Calculated properties

monoclinic In<sub>2</sub>Te (C2/m) by HSEsol -> mean atomic volume 29.8 Å³ per atom